{"compound": "Nb4HSe8", "space_group": "P63/mmc", "method": "r2SCAN+rVV10", "volume of the unit cell [Å³]": 537.9, "number of formula units Z": 2}
{"compound": "Pt5IrO8", "space_group": "P-4m2", "method": "r2SCAN meta-GGA", "volume of the unit cell [Å³]": 174.7, "number of atoms in the cell": 14}
{"compound": "zinc bromide", "space_group": "I41/acd", "method": "SCAN", "volume of the unit cell [Å³]": 2915, "number of formula units Z": 32}
{"compound": "Pt4Pd4ZnAg", "space_group": "C2/m", "method": "HSE06 hybrid DFT", "volume of the unit cell (Z = 2) [Å³]": 302.2}
{"compound": "MgLa3N", "space_group": "Pmmm", "method": "PET-OMat-S (machine-learned potential)", "volume of the unit cell [Å³]": 139.3, "number of atoms in the cell": 5, "volume per atom [Å³]": 27.87}
{"compound": "SbB7P8", "space_group": "P-6m2", "method": "GFN1-xTB (tight binding)", "volume of the unit cell (16 atoms) [Å³]": 264.3}
{"compound": "VCo", "space_group": "Cmmm", "method": "MACE-MPA-0 (machine-learned potential)", "volume of the unit cell (Z = 2) [Å³]": 46.83}
{"compound": "Ca2GeSiN4", "space_group": "I-4", "method": "HSE06 hybrid DFT", "volume of the unit cell [Å³]": 200.8, "number of formula units Z": 2}
{"compound": "Al2InN3", "space_group": "Immm", "method": "PET-OMat-S (machine-learned potential)", "volume of the unit cell (12 atoms) [Å³]": 120.6}
{"compound": "CsAs4F13", "space_group": "I-4", "method": "r2SCAN meta-GGA", "volume of the unit cell [Å³]": 610.2, "number of formula units Z": 2}
{"compound": "Cs2SnTe3", "space_group": "Cmce", "method": "r2SCAN+rVV10", "volume of the unit cell (48 atoms) [Å³]": 2045}
{"compound": "Pt5Cd", "space_group": "P4/mmm", "method": "DFT (PBEsol)", "volume of the unit cell (6 atoms) [Å³]": 93.16}
{"compound": "SrMgAg2Si2", "space_group": "P-3m1", "method": "HSE06 hybrid DFT", "volume of the unit cell (6 atoms) [Å³]": 125.2}
{"compound": "Y3Ni3Al", "space_group": "Cmcm", "method": "r2SCAN meta-GGA", "volume of the unit cell [Å³]": 535.6, "number of formula units Z": 4}
{"compound": "Ca2BiTaO6", "space_group": "P4/mmm", "method": "DFT (PBE)", "volume of the unit cell (Z = 1) [Å³]": 152.5}
{"compound": "YPd2Be3", "space_group": "P6/mmm", "method": "r2SCAN meta-GGA", "volume of the unit cell (6 atoms) [Å³]": 85.08, "volume per atom [Å³]": 14.18}
{"compound": "CuC3N3H4Cl", "space_group": "P-1", "method": "r2SCAN+rVV10", "volume of the unit cell [Å³]": 257.8, "number of atoms in the cell": 24, "volume per atom [Å³]": 10.74}
{"compound": "CuF3", "space_group": "Fd-3m", "method": "r2SCAN meta-GGA", "volume of the unit cell (64 atoms) [Å³]": 984.3, "volume per atom [Å³]": 15.38}
{"compound": "NaLiPo2Se2S2", "space_group": "F222", "method": "PET-MAD-S 1.6 (machine-learned potential)", "volume of the unit cell (32 atoms) [Å³]": 791.2, "volume per atom [Å³]": 24.72}
{"compound": "In26IrN27", "space_group": "F-43m", "method": "r2SCANh", "volume of the unit cell (Z = 4) [Å³]": 3337, "volume per atom [Å³]": 15.45}
{"compound": "GaAl4As4Sb", "space_group": "R3m", "method": "PET-MAD-S 1.6 (machine-learned potential)", "volume of the unit cell (hexagonal axes) [Å³]": 721.5, "number of atoms in the cell": 30, "volume per atom [Å³]": 24.05}
{"compound": "Cs2RbKCd4Sb4", "space_group": "C2/m", "method": "PET-MAD-S 1.6 (machine-learned potential)", "volume of the unit cell [Å³]": 919.9, "number of atoms in the cell": 24}
{"compound": "LuYCo2C2", "space_group": "Pmmm", "method": "r2SCAN meta-GGA", "volume of the unit cell [Å³]": 177.0, "number of formula units Z": 2, "volume per atom [Å³]": 14.75}
{"compound": "La2ZnSnO6", "space_group": "P21/c", "method": "r2SCAN meta-GGA", "volume of the unit cell [Å³]": 262.6, "number of atoms in the cell": 20}